Computed values

Q: What does r2SCAN+rVV10 shifted to the HSE06 gap give for K2TlBiCl6 (R3, No. 146)?
A: The ordinary refractive index at 589 nm is 1.91 and the refractive index n_c at 589 nm is 1.90.

Q: What does HSE06 give for beta-AgGaO2?
A: The calculated energy gap is 1.84 eV.
In experiments on it, the band gap is 2.18 eV (β, cristobalite structure).

Q: What does r2SCAN+rVV10 give for Sr4Se3S (R-3m, No. 166)?
A: The V/N is 29.6 Å^3/atom.

Q: What does r2SCAN + SOC give for mobile holes (h⁺) in Ca(N3)2 (Fddd, No. 70)?
A: The thermoelectric power at 300 K and a carrier density of 1e+18 cm⁻³ is 819 uV/K, the thermoelectric power at 300 K and a carrier density of 1e+19 cm⁻³ is 620 uV/K, the thermoelectric power at 300 K and a carrier density of 1e+20 cm⁻³ is 422 uV/K and the thermoelectric power at 300 K and a carrier density of 1e+21 cm⁻³ is 220 uV/K.

Task: estimate the r2SCAN result for YbCu4Cd (F-43m).
Answer: DOS at the Fermi level (SOC included) 0.89 per eV per atom

Q: What does r2SCAN+rVV10 give for Fm-3m NaF(100) on P63/mmc InGaO3(10-12)?
A: The work per unit area to separate the interface into two free surfaces is 0.835 J/m2, the shortest distance across the interface is 2.18 Å and the interfacial dipole energy is -3.47 eV.

Q: What does r2SCAN give for HoPdAs (Pnma, No. 62)?
A: The modulus of rigidity is 56.7 GPa, the elastic modulus is 147 GPa, the Poisson's coefficient ν is 0.29, the ρ is 10.1 g/cm³, the bulk modulus is 118 GPa and the universal anisotropy index (5G_V/G_R + K_V/K_R − 6) is 0.13.

Q: What does r2SCAN give for La2MgZn3Ge4 (P-4m2, No. 115)?
A: The occupation n_4s per Ge atom is 1.6, the centre of gravity of the occupied Ge 4s states with respect to the Fermi energy is -9.07 eV, the occupation n_4p per Ge atom is 3.5 and the centre of gravity of the occupied Ge 4p states with respect to the Fermi energy is -3.31 eV.

Q: What does r2SCAN give for SrPdAs2 (Cmcm, No. 63)?
A: The interband part of Im ε(ω) at a photon energy of 3 eV is 6.9 and the interband part of Im ε(ω) at a photon energy of 5 eV is 7.9.

Task: estimate the r2SCAN result for TiNbMoAl (P4mm, No. 99).
Answer: bulk resistivity at room temperature 30.2 μΩ cm

Task: estimate the r2SCAN+rVV10 result for a P6_3/mmc Tm(0001)/Fm-3m Ca(111) stack.
Answer: work per unit area to separate the interface into two free surfaces 1.64 J/m2, shortest distance across the interface 3.37 Å and work function of Tm minus that of Ca 0.411 eV

Q: What does GW (G0W0 from PBEsol) give for Ta3NbO10 (Cm) (at 4 GPa)?
A: The calculated energy gap is 3.28 eV.

Q: What does optPBE-vdW give for PdSe (R-3m, No. 166) (with the lattice vectors of PtSe)?
A: The density of electronic states g(E) within roughly 0.2 eV on either side of the Fermi level is 0.603 states/eV per atom and the mean magnitude of the group velocity on the Fermi surface is 5.852 10⁵ m/s.

Task: estimate the HSE06 result for LiCuIn2Te4 (I-4, No. 82).
Answer: calculated energy gap 1.58 eV

Task: estimate the r2SCAN+rVV10 result for Fm-3m Pt(100) on Pm-3m ZrRh3(100), fit 2.
Answer: work per unit area to separate the interface into two free surfaces 6.27 J/m2, shortest distance across the interface 2.78 Å and work function of Pt minus that of ZrRh3 1.28 eV

Q: What does GFN1-xTB (tight binding) give for InGa2P2As (I-4m2) (at 6 GPa)?
A: The V/N is 22.0 Å^3/atom.

Task: estimate the r2SCAN result for YCo2NiGa4 (R-3m, No. 166) (-1.5% uniaxial deformation along [0001]).
Answer: density of electronic states g(E) within roughly 0.2 eV on either side of the Fermi level 0.526 states/eV per atom, strain energy per atom 1.606 meV per atom and uniaxial stress σ (positive in tension) -2.316 GPa

Q: What does PBEsol+DMFT give for a neutral Al vacancy (next to 9 Al and 5 Co) in Co2Al3 (I4/mmm) (25-atom cell)?
A: The largest long-lived d-shell local moment in the paramagnetic state is 0.276 μB and the maximum short-time (τ = 0) d-shell moment is 1.349 μB.

Task: estimate the r2SCAN+rVV10 shifted to the HSE06 gap result for K6AgBr5 (C2/m, No. 12).
Answer: long-wavelength refractive index 1.75, high-frequency dielectric constant 3.07, refractive index at a wavelength of 589 nm 1.85, long-wavelength refractive-index anisotropy 0.002, birefringence (λ = 589 nm) 0.004 and Abbe no. 8.9

Task: estimate the r2SCAN result for LaIrAs (P6_3/mmc, No. 194).
Answer: elastic stiffness C11 196 GPa, elastic stiffness C12 157 GPa, elastic stiffness C13 73.0 GPa, elastic stiffness C33 136 GPa and elastic stiffness C44 34.2 GPa

Task: estimate the PBEsol result for Zr2CS MAX phase.
Answer: net magnetization 0.00 μB per atom

Task: estimate the r2SCAN result for MgCuGa (Pnma, No. 62).
Answer: plasma frequency ω_p 5.78 eV, root mean square (RMS) electron velocity on the Fermi surface 8.49 ×10⁵ m/s, interconnect figure of merit ρλ 13.2 ×10⁻¹⁶ Ω m², minimum plasma energy ħω_p 5.15 eV, plasma frequency along the direction where it is highest 6.32 eV and resistivity scaling figure of merit ρλ for the best axis 10.9 ×10⁻¹⁶ Ω m²

Q: What does MS-B86bl give for a (110) slab of HfZrAg (P4/mmm, No. 123) (9.0 Å thick layer)?
A: The calculated energy gap is 0.00 eV.

Q: What does r2SCAN give for CsAlF4 (P-62m, No. 189)?
A: The elastic stiffness C11 is 58.1 GPa, the elastic stiffness C12 is 19.4 GPa, the elastic stiffness C13 is 20.4 GPa, the elastic stiffness C33 is 143 GPa and the elastic stiffness C44 is 21.8 GPa.